When Y₃Ni₇Si₂ (R3̄m, #166) is calculated with DFT (r2SCAN), the Vzz(Si) is -3.68 ×10²¹ V/m² and the EFG asymmetry parameter η at the Si site is 0.00.

When the point defect W_Sb in Sr₂YSbO₆ (P2₁/c, #14) is calculated with hybrid DFT (HSE06), the (+/0) level relative to the valence band maximum is 3.99 eV, the (+/0) level's depth below the conduction band minimum is 1.78 eV, the (0/-) level relative to the valence band maximum is 4.59 eV and the (0/-) level's depth below the conduction band minimum is 1.18 eV.

We ran LAK on MoRu₂Ni (P4/mmm, #123) and found that its atomic volume is 13.8 A^3/atom.

When In₂GaAlN₄ (P3m1, #156) is calculated with PBEsol on HSE06 bands + spin-orbit coupling, the orientation-averaged electron mobility at 300 K is 1214 cm²/Vs, the basal-plane electron mobility at 300 K is 1230 cm²/Vs, the μe along c at 300 K is 1182 cm²/Vs, the directionally averaged hole mobility at 300 K is 36.16 cm²/Vs, the hole mobility perpendicular to the c axis at 300 K is 53.03 cm²/Vs and the μh,c (300 K) is 2.442 cm²/Vs.

We ran DFT (r2SCAN) on TiWAu (P4/nmm, #129) and found that its bulk modulus B0 is 203 GPa.

We ran hybrid DFT (HSE06) on the (110) facet of TaRhAl₂ (P4/mmm, #123) (slab thickness = 16.5 Å) (remark: doubtful: it includes the strain energy of another functional's geometry) and found that its surface energy per unit area is 2.19 J/m^2.

When Mg₆Sn₃Bi (Cmc2₁, #36) is calculated with DFT (r2SCAN), the number of 5s electrons per tin atom in filled states is 1.7, the EF-referenced center of mass of the occupied Sn 5s partial DOS is -7.32 eV, the number of 5p electrons per tin atom in filled states is 4.0, the EF-referenced center of mass of the occupied Sn 5p partial DOS is -2.16 eV, the number of 6s electrons per bismuth atom in filled states is 1.9 and the EF-referenced center of mass of the occupied Bi 6s partial DOS is -10.61 eV.

When the point defect F_S in ZnIn₂Se₂S₂ (P1, #1) (Wyckoff position 1a (0.62, 0.09, 0.75)) is calculated with r2SCAN+rVV10 with HSE06 band edges (remark: further charges may be stable), the (+/-) level relative to the valence band maximum is 1.50 eV and the (+/-) level's depth below the conduction band minimum is 0.68 eV.